Computed values

- LaNiAs2 [I-4m2]: r²SCAN average Bader charge of La 1.59 e, average Bader charge of Ni -0.16 e, average Bader charge of As -0.71 e
- HfTi5 [Immm]: r²SCAN average Bader charge of Hf -0.35 e
- K3NaTe2 [Ibam]: r2SCAN+rVV10 average Bader charge of K 0.77 e, average Bader charge of Na 0.81 e, average Bader charge of Te -1.56 e
- CuNiS2 [Pmn21]: r²SCAN average Bader charge of Cu 0.59 e, average Bader charge of Ni 0.66 e, average Bader charge of S -0.62 e